1. Rb2PbCd2S4 (C2/m): DFT (PBEsol) volume of the conventional unit cell 496.3 Å³, number of formula units Z 2, volume per atom 27.57 Å³
2. NaPbCl₃ (Pnma, #62): r²SCAN+rVV10 unit cell volume 484.2 Å³, number of formula units Z 4
3. Cs₂SF₄Cl₂ (I4/m, #87): mBEEF cell volume 507.3 Å³, number of formula units Z 2, volume per atom 28.18 Å³
4. Pt3Zn2 (R-3m): DFT (PBEsol) volume of the conventional unit cell (hexagonal axes, 15 atoms) 215.8 Å³
5. SrMnN₂ (P2₁, #4): r2SCAN meta-GGA volume of the unit cell 224.6 Å³, number of formula units Z 4
6. RuLiZn₂ (Fm3̄m, #225): PET-MAD-S 1.6 (machine-learned potential) unit-cell volume (Z = 4) 212.1 Å³
7. Cs3Au2Br (P4/mmm): MS1 conventional cell volume (Z = 1) 253.7 Å³
8. AlNb2GaSb2 (P-4m2): DFT (PBEsol) unit cell volume 113.8 Å³, number of formula units Z 1
9. InGa₃B₂P₆ (P4̄m2, #115): DFT (PBEsol) cell volume 212.3 Å³, number of formula units Z 1
10. CdHgBr₄ (C2/m, #12): PET-OMAD-S+D3(BJ) (machine-learned potential) cell volume 325.6 Å³, number of formula units Z 2, volume per atom 27.14 Å³
11. RuGa₂Al (P4₂nm, #102): r2SCAN meta-GGA unit cell volume 279.4 Å³, number of atoms in the cell 16, volume per atom 17.46 Å³
12. LiCaN (Pnma, #62): r2SCAN meta-GGA unit cell volume (Z = 4) 169.6 Å³, volume per atom 14.13 Å³
13. ZrCo₂P₂ (I4/mmm, #139): HSE06 hybrid DFT unit cell volume (Z = 2) 125.4 Å³
14. wurtz-stannite Cu₂HgSiS₄: DFT (PBEsol) conventional cell volume (16 atoms) 301.1 Å³
15. sulfur (Cmcm, #63): r²SCAN+D3(BJ) volume of the unit cell 189.9 Å³, number of atoms in the cell 8
16. La7In3 (Immm): r2SCAN meta-GGA unit cell volume 652.4 Å³, number of atoms in the cell 20
17. silicon carbide (Imm2, #44): GFN1-xTB (tight binding) volume of the conventional unit cell (Z = 6) 139.3 Å³, volume per atom 11.61 Å³
18. Zr2O3S (P4/nmm): r²SCAN+rVV10 cell volume 147.6 Å³, number of atoms in the cell 12, volume per atom 12.30 Å³
19. ZnTe (F-43m): revPBE+D3(BJ) volume of the unit cell (Z = 4) 222.0 Å³, volume per atom 27.74 Å³
20. Ba₃Sn₂Te₆ (R3̄c, #167): HSE06 hybrid DFT volume of the conventional unit cell (hexagonal axes) 2826 Å³, number of atoms in the cell 66
21. MgRh₅P (P4/mmm, #123): MS-B86bl cell volume V 99.24 Å³, number of formula units Z 1, volume per atom 14.18 Å³
22. Zr₂Se₃S₃ (Pm, #6): r²SCAN+rVV10 unit cell volume (8 atoms) 183.3 Å³
23. Ga₂PSb (P3m1, #156): vdW-DF-C09 conventional cell volume 99.35 Å³, number of atoms in the cell 4, volume per atom 24.84 Å³
24. barium orthoborate (C2/c, #15): r2SCAN meta-GGA unit cell volume 716.8 Å³, number of formula units Z 4